Simulation summary

- monoclinic ZrO₂ (P2₁/c), complex of a silicon substitutional on zirconium and a titanium substitutional on zirconium: r2SCAN binding energy Eb for Si_Zr• + Ti_Zr× -> (Si_Zr–Ti_Zr)• (positive if bound) 0.38 eV, binding energy Eb for Si_Zr× + Ti_Zr× -> (Si_Zr–Ti_Zr)× (positive if bound) 0.27 eV, binding energy Eb for Si_Zr× + Ti_Zr′ -> (Si_Zr–Ti_Zr)′ (positive if bound) 0.35 eV
- ordered Hf₀.₅Zr₀.₅O₂ (Pc), complex of a tantalum substitutional on hafnium and an yttrium substitutional on hafnium, an ordered alloy: HSE06 (remark: some electrons of Ta_Hf–Y_Hf(-5) may be the host's own; Ta_Hf–Y_Hf(-5) may not be converged; some electrons of Ta_Hf(-4) may be the host's own) binding energy Eb for n-type limit, EF = Ec (positive if bound) -0.37 eV
- C (Fd3̄m), complex of substitutional arsenic and substitutional silicon: HSE06 binding energy Eb for As_C• + Si_C× -> (As_C–Si_C)• (positive if bound) -1.95 eV, binding energy Eb for As_C× + Si_C× + e⁻ -> (As_C–Si_C)′ (positive if bound) -0.63 eV
- zinc-blende Si₀.₅Ge₀.₅ (F4̄3m), complex of a boron substitutional on silicon and an antimony substitutional on silicon, an ordered alloy: r2SCAN (remark: B_Si(-1) can rearrange into a lower defect) binding energy Eb for B_Si′ + Sb_Si• -> (B_Si–Sb_Si)× (positive if bound) 0.35 eV
- zincite (ZnO), complex of a gallium substitutional on zinc and a magnesium substitutional on zinc: HSE06 binding energy Eb for Ga_Zn• + Mg_Zn× -> (Ga_Zn–Mg_Zn)• (positive if bound) -0.01 eV
- m-HfO₂, complex of a lutetium substitutional on hafnium and a magnesium substitutional on hafnium: HSE06 (remark: the host may rearrange around Lu_Hf–Mg_Hf(+2); the host may rearrange around Mg_Hf(+1)) binding energy Eb for Lu_Hf• + Mg_Hf• -> (Lu_Hf–Mg_Hf)•• (positive if bound) 0.57 eV
- sinoite (Si₂N₂O), complex of a fluorine substitutional on oxygen and a fluorine substitutional on oxygen: PBE0 binding energy Eb for F_O• + F_O• -> (F_O–F_O)•• (positive if bound) -0.47 eV, binding energy Eb for F_O′ + F_O• -> (F_O–F_O)× (positive if bound) 0.71 eV, binding energy Eb for F_O′ + F_O′ -> (F_O–F_O)′′ (positive if bound) -0.48 eV
- A-La₂O₃, complex of a fluorine substitutional on oxygen and a zirconium substitutional on lanthanum: PBE0 binding energy Eb for F_O• + Zr_La• -> (F_O–Zr_La)•• (positive if bound) 0.05 eV, binding energy Eb for F_O• + Zr_La′ -> (F_O–Zr_La)× (positive if bound) 0.35 eV
- cubic In₂O₃, complex of a germanium substitutional on indium and a magnesium substitutional on indium: PBE0 binding energy Eb for Ge_In• + Mg_In× -> (Ge_In–Mg_In)• (positive if bound) 0.19 eV, binding energy Eb for Ge_In• + Mg_In′ -> (Ge_In–Mg_In)× (positive if bound) 0.40 eV
- wurtzite GaN (P6₃mc), complex of a calcium substitutional on gallium and a gallium vacancy defect: r2SCAN (remark: Ca_Ga–v_Ga can rearrange into a lower defect) binding energy Eb for Ca_Ga′ + Vac_Ga′′ -> (Ca_Ga–Vac_Ga)′′′ (positive if bound) -0.41 eV
- 4H-SiC (P63mc), S on C's site next to interstitial C: HSE06 binding energy Eb for S_C•• + Cᵢ′ -> (S_C–Cᵢ)• (positive if bound) 1.14 eV
- alpha-quartz SiO₂, complex of an arsenic substitutional on silicon and an oxygen vacancy defect: PBE0 (remark: the host may rearrange around As_Si–v_O(+1)) binding energy Eb for As_Si• + Vac_O× -> (As_Si–Vac_O)• (positive if bound) 2.77 eV
- β-Si₃N₄ (P6₃/m), complex of a phosphorus substitutional on silicon and oxygen in an interstitial position: HSE06 binding energy Eb for p-type limit, EF = Ev (positive if bound) -0.13 eV, binding energy Eb for neutral pair from neutral constituents (positive if bound) 3.32 eV
- diamond-cubic Ge (Fd-3m), In on Ge's site next to a vacancy of Ge: HSE06 binding energy Eb for p-type limit, EF = Ev (positive if bound) 1.61 eV, binding energy Eb for EF = Ev + Eg/2 (positive if bound) 1.23 eV, binding energy Eb for n-type limit, EF = Ec (positive if bound) 0.82 eV, binding energy Eb for neutral pair from neutral constituents (positive if bound) 1.61 eV
- zinc-blende InP (F4̄3m), complex of a beryllium substitutional on indium and a carbon substitutional on phosphorus: r2SCAN binding energy Eb for Be_In′ + C_P′ -> (Be_In–C_P)′′ (positive if bound) -0.59 eV
- wurtzite AlN, complex of a sulfur substitutional on nitrogen and a nitrogen interstitial: HSE06 (remark: the host may rearrange around S_N–N_i(-2)) binding energy Eb for S_N• + Nᵢ′′′ -> (S_N–Nᵢ)′′ (positive if bound) 1.81 eV